formula; symmetry; system; method; result
TaNi6Cu; P-6m2; -; DFT-PBEsol; "lowest ω_opt(Γ) (< 0 if imaginary) 102.4 cm^-1; phonon-limited in-plane resistivity ρab at 300 K 25.09 micro-ohm cm; c-axis ρe-ph at 300 K 25.60 micro-ohm cm; electron-phonon coupling strength λ 0.113; average distance an electron travels between collisions at 300 K 10.32 nm"
PdAu4Sn; C2/m; +1.5% biaxial strain in the (010) plane; DFT-HSE06; lowest ω_opt(Γ) (< 0 if imaginary) 43.23 cm^-1
RaMg2S2O; Immm; -; DFT-r2SCAN; "lowest ω_opt(Γ) (< 0 if imaginary) -76.42 cm^-1; mean electronic dielectric constant ε∞ 4.369; direction-averaged n(0) 2.090"
TiCo5; Cmmm; -; DFT-PBEsol; lowest ω_opt(Γ) (< 0 if imaginary) 156.4 cm^-1